| crystal | space group | theory | remark | magnetic moment per formula unit [μB] |
|---|---|---|---|---|
| rhombohedral Pt3MnO8 | R-3m, #166 | hybrid DFT (HSE06) | - | 0.00 |
| tetragonal FeAgS2 | I-4, #82 | DFT (LDA) | - | 0.00 |
| monoclinic ZrNiLi2O4 | C2/m, #12 | PBE+U | another spin order may be lower | 2.0 |
| monoclinic WO3 | P21/c, #14 | r2SCAN+U+rVV10 | - | 0.00 |
| tetragonal SnMgAg2Te4 | I-42m, #121 | DFT (r2SCAN) | - | 0.00 |
| rhombohedral NiSi4B28As30 | R3m, #160 | DFT (r2SCAN) | - | 0.00 |
| tetragonal In2CoS4 | I-4, #82 | DFT-PBEsol | another spin order may be lower | 3.00 |
| tetragonal AlCo4Mn3 | I4/mmm, #139 | DFT (r2SCAN) | - | 12.02 |
| ZrGeO4 | Cmmm | DFT (r2SCAN) | - | 0.00 |
| rhombohedral FeCu3Li4O8 | R-3m, #166 | r2SCAN+U | - | 0.00 |
| Hf3CdB4 | R-3m | DFT (r2SCAN) | - | 0.00 |
| tetragonal VMg6O8 | I4/mmm, #139 | r2SCAN+U | - | 0.00 |
| monoclinic Fe2Ba2SiO7 | P21, #4 | r2SCAN+U | - | 0.00 |
| BeAl2SiN4 | Pc | r2SCAN+rVV10 | - | 0.00 |
| monoclinic Zn2CuO3 | C2, #5 | DFT-PBEsol | doubtful; another spin order may be lower | 0.93 |
| rhombohedral RuLaSr2O6 | R-3, #148 | RPBE | not the ground state | 3.0 |
| hexagonal PbTcNa2 | P-6m2, #187 | DFT (r2SCAN) | the magnetic order is undecided | 0.01 |
| cubic Mo4GaS8 | F-43m, #216 | r2SCAN0 | - | 1.00 |
| rhombohedral IrEuGe2 | R-3m, #166 | WC | another spin order may be lower | 6.68 |
| orthorhombic VNbO4 | Cmmm, #65 | DFT-PBE | not the ground state | 0.00 |
| SrRuO3 | I4/mcm | WC | - | 1.54 |
| tetragonal CuPt2Co | P4/mmm, #123 | hybrid DFT (HSE06) | other calculations of this phase find no net moment | 2.87 |
| monoclinic MoLiNa2F6 | P21/c, #14 | r2SCAN+U | the magnetic order is undecided | 3.0 |
| orthorhombic Rh14Ba5B10 | Fmmm, #69 | DFT (r2SCAN) | - | 0.00 |